orthorhombic V3CP (space group Cmcm, orthorhombic)
functional: r2SCAN
plasma frequency ω_p: 3.7 eV
rms electron speed at E_F: 0.27 ×10⁶ m/s
ħω_ln: 28 meV
Allen–Dynes root-mean-square phonon frequency ω_2: 36 meV
λ⟨(ħω)²⟩: 850 meV²
λ-weighted median phonon energy: 28 meV

hcp Mg
functional: r2SCANh
shear modulus (isotropic average): 24.1 GPa
polycrystalline elastic modulus E: 60.1 GPa
isotropic Poisson's ratio: 0.249
second-order elastic constant C11: 68.3 GPa
second-order elastic constant C12: 27.6 GPa
second-order elastic constant C13: 21.3 GPa
experiment: shear modulus = 17.3 GPa (hcp, polycrystal), Young's modulus = 45 GPa (hexagonal), Poisson's ratio = 0.29 (hcp, polycrystal), C11 = 59.7 GPa (hcp, single crystal, 298 K), C12 = 25.94 GPa (hcp), C13 = 21.7 GPa (hexagonal, single crystal, 293 K, ultrasonic)